crystal	space group	method	result
orthorhombic HgZn3S4	Pmn21	r²SCANh	magnetic moment per formula unit 0.00 μB
orthorhombic Y2AlTe	Cmcm	HSE06	total spin moment per formula unit 0.00 μB